DFT results

r2SCAN + SOC gives hole transport in Mo3Sc2Si4 (Pnma) (remark: The undoped crystal's own electrons and holes change the coefficient by 10 μV/K or more up to 10²¹ per cm³ at 300 K, up to 10²¹ at 600 K and up to 10²¹ at 900 K, and the second set's often at heavier doping and lower temperature too. Those values, of which some even have their sign reversed, hang on the overlap, and on giving electrons and holes the same relaxation time. HSE06 gives these bands no gap) a Seebeck coefficient at 900 K (doping 1e+18 per cm³) of -14 μV/K, a Seebeck coefficient at 900 K (doping 1e+19 per cm³) of -14 μV/K, a Seebeck coefficient at 900 K (doping 1e+20 per cm³) of -11 μV/K and a Seebeck coefficient at 900 K (doping 1e+21 per cm³) of 17 μV/K.

DFT (r2SCAN) predicts that AlTi4GeC2 (P-6m2) has a colour CIELAB (L*) of 74, a colour CIELAB (a*) of 1, a colour CIELAB (b*) of 2 and a colour CIELAB (C*) of 2.

SevenNet-0 (machine-learned potential) gives cobalt replacing ruthenium in Ga3Ru2Mg3 (P-62m) (1-in-6 replacement) a substitution energy of 0.58 eV.

r2SCAN+rVV10 with dielectric-dependent hybrid r2SCAN band edges predicts that I-42d CdSnAs2(100) on P-4m2 InGaSb2(001) [zincblende (100)], fit 3 (remark: not checked against measurements) has a valence offset (film less substrate) of -0.45 eV and a conduction offset (film less substrate) of -0.32 eV.

DFT (r2SCAN) gives Ag5Zr (C2/m) an electrons per atom (filled shells, Zr 4d) of 3.2, a band centre from the Fermi level (filled shells, Zr 4d) of -1.91 eV, an electrons per atom (filled shells, Ag 4d) of 9.8 and a band centre from the Fermi level (filled shells, Ag 4d) of -4.99 eV.

hybrid DFT (HSE06) predicts that the XPS Ge 3d5/2 signal of platinum digermanide (PtGe2) (Pnnm) has a binding energy from the Fermi level of 28.60 eV.

DFT (r2SCAN) predicts that Ga2AgPtCa (P4/nmm) has a shear modulus of 21.0 GPa, a Young's modulus of 58.3 GPa, a Poisson ratio of 0.39, a density of 8.16 g/cm³, a hydrostatic bulk modulus of 86.4 GPa and a universal anisotropy index of 0.81.

r2SCAN+U gives NiPbAtO6 (P312) a states at Fermi level with spin-orbit coupling of 0.13 per eV per atom.

hybrid DFT (HSE06) gives iridium replacing silicon in amorphous Si0.3333O0.6667 (avg. over sites) (remark: this method failed its lab check; a learned potential made the glass; HSE06 spreads holes too much in silica) an effective correlation energy U (charge 0) of 2.51 eV and an effective correlation energy U (charge -1) of 2.05 eV.

DFT (r2SCAN) gives AuVSc2N (P4/mmm) a sizes of spin moments (with spin-orbit coupling, V) of 1.44 μB.

r2SCAN+rVV10 predicts that a rhombohedral NaYS2(10-14)/fluorite CaF2(110) stack, fit 2 has a work of separation of 0.937 J/m², a shortest distance across of 2.31 Å and an interface dipole of 1.28 eV.

hybrid DFT (HSE06) predicts that Cs3BAs2 (C2/c) has an electronic permittivity of 4.45, a refractive index of 2.11, a birefringence of 0.403, a reflectance below the gap of 0.127 and an electronic polarisability of 29.4 Å³ per formula unit.

DFT (r2SCAN) gives Cr3Al2CuS8 (R3m) (at a temperature of 300 K) a frequency below which heat is carried in 100 nm grains (50%) of 75 cm-1 and a frequency below which heat is carried in 100 nm grains (90%) of 185 cm-1.

r2SCAN+rVV10 predicts that Y4GaPTe2 (P2/m) has a states at Fermi level with spin-orbit coupling of 0.23 per eV per atom.

r2SCAN+rVV10 gives C15H20ClNO3 (P-1) an energy of formation of -0.23 eV/atom.

r2SCAN+U gives CrMnLaO6 (P-31c) a quadrupole coupling size (Mn) of 1.81 MHz, a highest NQR line (Mn) of 0.542 MHz, a field gradient Vzz (Cr) of -9.41 ×10²¹ V/m², a field gradient's asymmetry (Cr) of 0.00, a quadrupole coupling size (Cr) of 34.1 MHz and a highest NQR line (Cr) of 17.1 MHz.

DFT (r2SCAN) gives SnCrAuSe3 (Cmcm) (remark: metallic, and in good metals electrons carry most of the heat) a bulk over shear modulus of 2.19, a longitudinal sound speed of 3.43 km/s, a transverse sound speed of 1.83 km/s, a mean sound speed of 2.04 km/s, a Debye temperature of 213 K and a minimum lattice thermal conductivity of 0.48 W/(m K).

r2SCAN with HSE06 band edges predicts that interstitial K in K2UO4 (I4/mmm) (in the growth that favours it most) has a formation energy with Fermi level at valence band top (charge +1) of -2.09 eV.

DFT (r2SCAN) predicts that InLu3C (Pm-3m) ((110)-plane biaxial strain: -0.8%) has a density of 10.12 g/cm³, a mean distance to the nearest neighbour of 2.565 Å, a shortest distance from Lu to its first shell of neighbours of 2.364 Å, a longest distance from Lu to its first shell of neighbours of 2.378 Å and a strain normal to the (110) plane of 0.330 %.

DFT (r2SCAN) predicts that Sc6Ge2Se3S (C2/m) has an absorption of a small sphere in water (400 to 700 nm) of 18 μm²/μm³ and an absorption of a small sphere in water (700 to 1350 nm) of 8.6 μm²/μm³.

rVV10 predicts that P2OS2 (Cmc21) has a lowest optical phonon at the zone centre (negative if imaginary) of 50.64 cm⁻¹.

PBEsol+DMFT predicts that Fe2CoMn (P4/mmm) (+1.5% uniaxial deformation along [001]) has a largest lasting moment of a d shell in the paramagnet of 1.758 μB and a largest instantaneous moment of a d shell of 2.527 μB.

r2SCAN + SOC gives hole transport in Mg2CaSb2 (P-3m1) (remark: The undoped crystal's own electrons and holes change the coefficient by 10 μV/K or more up to 10¹⁸ per cm³ at 900 K, and the second set's often at heavier doping and lower temperature too. Those values hang on the gap, and on giving electrons and holes the same relaxation time. r2SCAN usually makes a gap too narrow. HSE06 gives these bands a gap of 1.14 eV) a highest power factor over relaxation time (300 K) of 3.6 ×10¹⁰ W/(m K² s), a highest power factor over relaxation time (600 K) of 12 ×10¹⁰ W/(m K² s) and a highest power factor over relaxation time (900 K) of 22 ×10¹⁰ W/(m K² s).

r2SCAN+U shifted to the HSE06 gap gives CrCa2AsO6 (P21/m) a refractive index at 589 nm (at 9° from c) of 2.07, a refractive index at 589 nm (nearly perpendicular to the bc plane) of 2.07 and a refractive index at 589 nm (along b) of 2.10.

WC gives PdCuY2 (Fm-3m) a calculated band gap of 0.00 eV.

r2SCAN+rVV10 gives a tetragonal Hf3Ge2(100)/bcc Ta(100) stack a work of separation of 4.26 J/m², a shortest distance across of 2.59 Å and a contact potential of -0.48 eV.

DFT (r2SCAN) gives the (001) surface of MgRhZn (I4/mmm) (13.6 Å film) a work function of 3.84 eV.

DFT (PBEsol) gives InAlPAs (Cc) (remark: doubtful) a mean electronic relative permittivity of 10.52 and a long-wavelength refractive index (mean over directions) of 3.244.

hybrid DFT (HSE06) predicts that sodium metaantimonate (NaSbO3) (Fd-3m) has a calculated least direct gap of 3.69 eV, a calculated band gap with spin-orbit coupling of 3.53 eV and a calculated least direct gap with spin-orbit coupling of 3.68 eV. Measurements on NaSbO3 (ilmenite, R-3) find a band gap of 3.6 eV.

a dielectric-dependent hybrid + SOC gives β-Ga1.5In0.5O3/β-Al0.25In0.5Ga1.25O3, (−201) orientation, at the in-plane lattice constant of β-Al0.25In0.5Ga1.25O3 an electron barrier from the first layer into the second of 0.142 eV, a calculated first layer's gap of 4.463 eV and a calculated second layer's gap of 4.548 eV.

DFT (r2SCAN) gives Cu2MgSrGe2 (P-3m1) a density of states within about 0.2 eV of the Fermi level of 0.398 states/eV per atom, a Drude plasma energy (mean over directions) of 4.728 eV, a Drude plasma energy (in the basal plane) of 5.008 eV, a Drude plasma energy (along c) of 4.112 eV, a resistivity times mean free path, ρλ (mean over directions) of 14.75 10⁻¹⁶ Ω m² and a resistivity times mean free path, ρλ (in the basal plane) of 13.54 10⁻¹⁶ Ω m².

hybrid DFT (HSE06) predicts that AuScS2 (C2/m) has a calculated band gap of 1.89 eV.